Simulation summary

Q: What does MACE-MPA-0 (machine-learned potential) give for Si6O (P-31c)?
A: The volume of the conventional unit cell (Z = 2) is 195.9 Å³.

Q: What does GGA-PBEsol give for CoAl2Ge2 (cobalt aluminum germanide) (C2/m)?
A: The volume of the conventional unit cell (Z = 4) is 309.1 Å³.

Task: estimate the SevenNet-0 (machine-learned potential) result for intermetallic VIrCoSn (F-43m).
Answer: unit cell volume 238.2 Å³ and number of atoms in the cell 16

Task: estimate the r²SCAN result for RbTe (rubidium telluride) (Pbam).
Answer: volume of the unit cell (8 atoms) 322.2 Å³

Task: estimate the rVV10 result for niobium(IV) selenide (NbSe2) (C2/m).
Answer: unit cell volume (Z = 2) 135.9 Å³

Q: What does GGA-PBEsol give for intermetallic ZrTaAg (P4/nmm)?
A: The unit cell volume is 111.9 Å³ and the number of atoms in the cell is 6.

Q: What does HSE give for Sr3Ag2Cd2P4 (strontium silver cadmium phosphide) (P-3m1)?
A: The volume of the conventional unit cell (Z = 1) is 260.6 Å³ and the volume per atom is 23.69 Å³.

Task: estimate the GGA-PBE result for tantalum monophosphide (TaP) (I41md).
Answer: volume of the unit cell 127.1 Å³ and number of atoms in the cell 8

Task: estimate the r²SCAN result for intermetallic Zr2Mo3Cr (R-3m).
Answer: volume of the unit cell (hexagonal axes) 313.8 Å³ and number of atoms in the cell 18

Q: What does r2SCAN+D4 give for ThSbTe (P4/nmm)?
A: The conventional cell volume (Z = 2) is 179.4 Å³.

Q: What does r²SCAN give for BaRh3Ge2 (Imma)?
A: The unit cell volume is 436.6 Å³ and the number of formula units Z is 4.

Q: What does GFN1-xTB (tight binding) give for ZrSi3C4 (P3m1)?
A: The volume of the conventional unit cell is 204.2 Å³ and the number of formula units Z is 2.

Q: What does r²SCAN give for CaCePt2As2 (calcium cerium platinum arsenide) (P-3m1)?
A: The volume of the conventional unit cell is 129.1 Å³ and the number of atoms in the cell is 6.

Q: What does GGA-PBEsol give for SnGeSSe (Cm) (remark: doubtful: it relaxed to a cell whose proportions differ from the given one's by over 8%)?
A: The unit cell volume is 182.0 Å³ and the number of formula units Z is 2.

Q: What does SevenNet-l3i5 (machine-learned potential) give for Cs3Al2GaBi3H3 (R3)?
A: The unit cell volume (hexagonal axes, 36 atoms) is 1152 Å³.

Task: estimate the PBE+D3 result for Rb2ClBr (P4/mmm).
Answer: unit cell volume 164.8 Å³, number of formula units Z 1 and volume per atom 41.21 Å³